Computed values

L12 titanium trialuminide (space group #221); r2SCAN-L; unit cell volume (4 atoms): 61.09 Å³; volume per atom: 15.27 Å³
SrYRu₂Ge₂ (space group #99); LAK; unit cell volume (6 atoms): 134.5 Å³
Zn₂Sn₂Bi₃As (space group #5); PET-OMAD-S (machine-learned potential); unit cell volume (16 atoms): 502.8 Å³
WZrC₂ (space group #166); vdW-DF3-opt1; unit cell volume (hexagonal axes, 12 atoms): 136.8 Å³
In₂Se₂S (space group #169); r²SCAN; unit cell volume (Z = 6): 864.6 Å³; volume per atom: 28.82 Å³
Co7Ni2 (space group P-31m); EAM (force field); unit cell volume: 103.7 Å³; number of atoms in the cell: 9; volume per atom: 11.52 Å³
MgMoIr₂ (space group #123); GGA-PBEsol; unit cell volume (Z = 1): 59.06 Å³; volume per atom: 14.77 Å³
CaScSiH (space group #187); GGA-PBEsol; volume of the conventional unit cell: 74.11 Å³; number of formula units Z: 1
niobium oxide triiodide (NbOI₃) (space group #12); r2SCAN+D3(BJ); unit cell volume (20 atoms): 627.0 Å³; volume per atom: 31.35 Å³
SnGe₂ (space group #63); r²SCAN; unit cell volume (Z = 8): 641.0 Å³; volume per atom: 26.71 Å³
MnRh₄In₃ (space group #123); r²SCAN; unit-cell volume (Z = 1): 126.9 Å³
CaRuSb₂Te₆ (space group #10); r²SCAN; conventional cell volume (Z = 8): 2561 Å³
sodium metaaluminate (NaAlO₂) (space group #122); r²SCAN; volume of the unit cell: 193.6 Å³; number of atoms in the cell: 16; volume per atom: 12.10 Å³
In₂GaAs₃ (space group #44); GGA-PBE; cell volume V (12 atoms): 330.0 Å³
PbCdSSe (space group P4/mmm); PET-OMat-S (machine-learned potential); cell volume V: 102.4 Å³; number of atoms in the cell: 4
CaCoNiPb₂ (space group #131); MACE-MPA-0 (machine-learned potential); cell volume: 225.6 Å³; number of atoms in the cell: 10; volume per atom: 22.56 Å³
tungsten monohydride (WH) (space group #194); r²SCAN; unit-cell volume: 35.12 Å³; number of atoms in the cell: 4
Ce₂ScLuO₆ (space group #156); GGA-PBE; volume of the unit cell (10 atoms): 140.5 Å³
Sc₂Ti₂O₇ (space group #12); r²SCAN; volume of the unit cell (22 atoms): 287.8 Å³
Co₄Ni₅In (space group #123); GGA-PBEsol; volume of the unit cell (10 atoms): 113.7 Å³; volume per atom: 11.37 Å³
YbAuSi (space group Imm2); r²SCAN; volume of the unit cell (12 atoms): 234.2 Å³; volume per atom: 19.52 Å³
calcium peroxide (CaO₂) (space group #15); HSE; unit cell volume (12 atoms): 152.8 Å³
CaMgAgLa (space group #44); HISS; volume of the conventional unit cell: 235.2 Å³; number of formula units Z: 2
Ga₃YN₄ (space group #215); GGA-PBEsol; conventional cell volume (8 atoms): 102.9 Å³; volume per atom: 12.86 Å³
Au₂MgSiTe₄ (space group #82); r²SCAN; unit cell volume (Z = 2): 488.1 Å³
CsCu3O2 (space group P-3m1); r²SCAN; unit cell volume: 126.2 Å³; number of formula units Z: 1
BeICl (space group #65); r2SCAN+rVV10; volume of the conventional unit cell: 330.6 Å³; number of atoms in the cell: 12; volume per atom: 27.55 Å³
Rb3NiO3 (space group Cmcm); r2SCAN+U; volume of the conventional unit cell: 602.8 Å³; number of atoms in the cell: 28
CdGa₂ (space group #139); HSE (remark: doubtful: it relaxed to a cell whose proportions differ from the given one's by over 8%); unit cell volume: 120.2 Å³; number of formula units Z: 2
costibite cobalt antimony sulfide; HSE12s; unit-cell volume (6 atoms): 102.2 Å³
LuAu₃Al₇ (space group #167); r²SCAN; unit cell volume (hexagonal axes, 66 atoms): 1162 Å³; volume per atom: 17.61 Å³
RuMnO4 (space group Cmmm); GGA-PBEsol (remark: doubtful); unit cell volume: 116.9 Å³; number of formula units Z: 2